PBEsol+DMFT predicts that the (10-10) surface of La2RuCo3 (P63/mmc) (4.4 Å film) has an electronic heat capacity coefficient γ of 83.52 mJ/(mol K²). r²SCAN+U predicts that NiGeO3 (R-3) has an isochoric heat capacity (50 K) of 6.5 J/(mol K), an isochoric heat capacity (100 K) of 28.0 J/(mol K), an isochoric heat capacity (200 K) of 67.0 J/(mol K), an isochoric heat capacity (298 K) of 90.0 J/(mol K), an isochoric heat capacity (600 K) of 114.0 J/(mol K) and an isochoric heat capacity (1000 K) of 120.5 J/(mol K).